DFT (r2SCAN) predicts that orthorhombic YScCmSbO7 in Imma has a hole mass (along a) of 1.5 m_e, a hole mass (along c) of 31 m_e and a hole mass (along b) of 39 m_e.
DFT (r2SCAN) gives Sc4PSeS2 in P2/m a bulk modulus of 98 GPa.